When Sc2SiTe in R-3m, rhombohedral is calculated with r2SCAN, the shear elastic modulus is 44 GPa and the Young's modulus (Y) is 110 GPa.